Mg2CdS3 (space group C2/m), (10-1) surface
functional: r2SCAN
E_vac − E_VBM: 5.54 eV